Computed values

Crystal	System	Method	Remark	Result
Ni60Nb31Mo9 glass	-	r²SCAN	a learned potential made the glass	vibrational entropy S_vib at 300 K 3.85 k_B per atom; phonon zero-point energy 33.3 meV per atom
Fe2Ge	(110) thin film, approximately 11 Å thick	PBEsol+DMFT	-	coefficient of the T-linear term in the electronic heat capacity 87.09 mJ/(mol K²)